Computed values

| Formula | Space group | Method | Largest static nonlinear optical coefficient d for parallel polarisations [pm/V] | Powder-averaged static SHG coefficient [pm/V] |
|---|---|---|---|---|
| AsS₂ | P2₁, No. 4 | r²SCAN, static, by perturbation theory | 35.69 | 15.47 |